cubic TmTl (110)/tetragonal Bi2O2Se (101) stack by r2SCAN+rVV10 (remark: this method failed a lab check: work of separation) => work of separation 1.90 J/m^2
Pnnm CaBr2(110) on R-3c Al2O3(11-23) by r2SCAN+rVV10 => work of separation 1.13 J/m^2, minimum atom–atom distance between film and substrate 2.25 angstrom, dipole potential step across the interface 1.49 eV
Fd-3m LiZn(111) on Cm AlGa3N4(010) [wurtzite (11-20)] by r2SCAN+rVV10 (remark: this method failed a lab check: work of separation) => work of separation 1.56 J/m^2
cubic NaBr (110)/orthorhombic TlI (010) stack, fit 3 by r2SCAN+rVV10 => work of separation 0.279 J/m^2, minimum atom–atom distance between film and substrate 3.15 angstrom, dipole potential step across the interface -0.00688 eV